DFT results

With r2SCAN+D3(BJ), we obtain for Mo2VReS8 [Imm2] a theoretical smallest direct gap of 1.202 eV.
With HSE06 hybrid DFT, we obtain for indium(II) selenide (InSe) [I4/mmm] (under biaxial strain of +1% in the (001) plane) (remark: doubtful) a theoretical smallest direct gap of 1.576 eV. In the lab, unstrained InSe (rhombohedral, R3m) shows a smallest direct gap of 1.35 eV.
With HSE06 hybrid DFT, we obtain for Mg₂BaO₃ [Immm] (at 4 GPa) a theoretical smallest direct gap of 5.089 eV.
Calculations on CdAu₂SiS₄ [Pmn2₁] with WC yield a theoretical smallest direct gap of 1.611 eV.
With HSE12s, we obtain for NbAl₂LiO₆ [R3] a theoretical smallest direct gap of 5.466 eV.
Calculations on InMgF3 [Pm-3m] with DD-r2SCANH yield a theoretical smallest direct gap of 5.202 eV.
Calculations on AuLaSe₂ [C2/m] with HSE06 hybrid DFT yield a theoretical smallest direct gap of 1.994 eV.
Calculations on GaAl₃Fe₂ [C2] with HSE06 hybrid DFT yield a theoretical smallest direct gap of 1.123 eV.